Simulation summary

r2SCAN gives RbNa₂P (space group Fm-3m) a harmonic mean of the directional hole effective masses of 0.394 m₀. PBEsol predicts that CaPdF6 (space group Fm-3m) (remark: doubtful) has a harmonic mean of the directional hole effective masses of 4.398 m₀. mBEEF predicts that BaMg₂P₂O₈ (space group P-3) (remark: doubtful) has a harmonic mean of the directional hole effective masses of 7.896 m₀. PBEsol gives SnGaF₅ (space group Immm) (remark: doubtful) a harmonic mean of the directional hole effective masses of 1.504 m₀. SCAN gives Rb₂TeCl₄Br₂ (space group I4/mmm) a harmonic mean of the directional hole effective masses of 1.278 m₀. rVV10 predicts that C₅H₄N₂O₃S₂ (space group P-1) (-2.4% equibiaxial strain in (001)) (remark: doubtful) has a harmonic mean of the directional hole effective masses of 1.764 m₀. PBEsol gives BiSbO₄ (bismuth antimonate) (space group Cm) (remark: doubtful) a harmonic mean of the directional hole effective masses of 1.210 m₀. WC predicts that CsAgCdTe₂ (space group I-4m2) has a harmonic mean of the directional hole effective masses of 0.388 m₀ and a 50th-percentile optical transition energy of 4.005 eV. PBEsol gives Na₃Cu₃As₂Se₂S₆ (space group P1) (at the lattice parameters of Na₃Cu₃P₂Se₂S₆) (remark: doubtful) a harmonic mean of the directional hole effective masses of 1.086 m₀. GFN1-xTB (tight binding) predicts that a sheet of WMo₂S₆ (+3% in-plane biaxial strain) has a harmonic mean of the directional hole effective masses of 1.027 m₀, an elastic strain energy of 19.04 meV/atom and an average in-plane stress (tensile positive) of 3.156 N/m. r2SCAN predicts that In₂AlGaS₄ (space group C2) has a harmonic mean of the directional hole effective masses of 0.647 m₀, a modulus of rigidity (Hill average) of 10.41 GPa, a polycrystalline Young's modulus (Hill) of 26.96 GPa, a highest Γ-point phonon frequency of the simulation cell of 466.0 cm^-1, a mixing enthalpy with respect to P-1 InAlS₂ and P-1 InGaS₂ of 1.645 meV/atom and a νH of 0.295. PBEsol predicts that Sr₆N₂BiAs (space group Fm-3m) (at the lattice parameters of Sr₆N₂BiSb) has a harmonic mean of the directional hole effective masses of 0.134 m₀. r2SCAN predicts that Ag₂UF₆ (space group P-62m) (remark: doubtful) has a harmonic mean of the directional hole effective masses of 8.239 m₀, a modulus of rigidity (Hill average) of 14.05 GPa, a polycrystalline Young's modulus (Hill) of 39.77 GPa, a νH of 0.415, a longitudinal acoustic velocity (polycrystalline average) of 3.572 km/s and a polycrystalline shear wave velocity of 1.362 km/s. LDA predicts that CsClF₂ (space group Pnnm) has a harmonic mean of the directional hole effective masses of 4.231 m₀. AM05 gives rock-salt barium monoxide (space group Fm-3m) a harmonic mean of the directional hole effective masses of 0.999 m₀. WC gives CdIn₄P₄Se (space group R3m) a harmonic mean of the directional hole effective masses of 0.128 m₀.